Calculated properties

r²SCAN+D4 predicts that RhTe3 (No. 62) has a net magnetic moment of 0.00 μB/formula unit.

HSE03 gives AuMo2Se4 (No. 227) (remark: not the ground state) a net magnetic moment of 5.03 μB per formula unit.

DFT (LDA) gives CuFe3 (No. 194) (remark: another spin order may be lower) a net moment of 4.38 μB/formula unit.

r²SCANh gives Ti2CaBaO6 (No. 123) a magnetic moment per formula unit of 0.00 μB.

TASK predicts that Ga2Al2Co2Mn (No. 115) (remark: another spin order may be lower) has a magnetic moment of 3.31 μB/formula unit.

DFT-r2SCAN predicts that TmY7Ac8O24 (P-1) (remark: 4f moments left out) has a magnetic moment of 0.00 μB per formula unit.

DFT-r2SCAN gives PdCoV6 (No. 123) a total spin moment of 1.05 μB per formula unit.

r²SCAN+D4 gives CdLiF3 (No. 161) a magnetic moment per formula unit of 0.00 μB.

DFT-HSE06 gives Mg2BN2Br (No. 15) a magnetic moment of 0.00 μB per formula unit.

DFT-r2SCAN predicts that CuSiP2 (I-42d) has a total magnetic moment per formula unit of 0.00 μB.

r²SCAN+rVV10 gives BSe (boron monoselenide) (No. 160) a net moment per formula unit of 0.00 μB.

HSE06+D3 predicts that BiB3O6 (Pca21) has a net magnetic moment of 0.00 μB/formula unit.

DFT-r2SCAN predicts that SnFe3 (No. 221) has a magnetic moment of 7.93 μB/formula unit.

DFT-r2SCAN gives Zr6In2P3S6 (No. 148) a net magnetic moment of 0.00 μB/formula unit.

HISS gives SnV2HfS8 (No. 10) (remark: another spin order may be lower) a total magnetic moment of 2.07 μB per formula unit.

mBEEF gives Co4PtMn (No. 65) (remark: another spin order may be lower) a net moment of 11.36 μB/formula unit.

LAK predicts that VLaO2S (No. 123) (remark: not the ground state) has a total spin moment of 1.93 μB per formula unit.

SCAN predicts that TaFeLaKO6 (No. 216) (remark: doubtful: the cells may be in different spin or electronic states, so their differences needn't come from the stated change; another spin order may be lower) has a magnetic moment per formula unit of 2.00 μB.

DFT-r2SCAN predicts that Al9Mg3O15N (No. 6) has a net magnetic moment of 0.00 μB/formula unit.

DFT-PBEsol predicts that SnRhCoSc (No. 47) (remark: another spin order may be lower) has a magnetic moment per formula unit of 0.61 μB.

DFT-r2SCAN predicts that PtCoNb2 (No. 123) has a magnetic moment of 0.00 μB/formula unit.

r²SCAN+rVV10 gives TlBaF5 (P212121) a total magnetic moment per formula unit of 0.00 μB.

r²SCAN+rVV10 predicts that stannite ZnCu2SiTe4 (No. 121) has a total magnetic moment of 0.00 μB/formula unit.

DFT-r2SCAN predicts that ScNiSn (Pnma) has a magnetic moment per formula unit of 0.00 μB.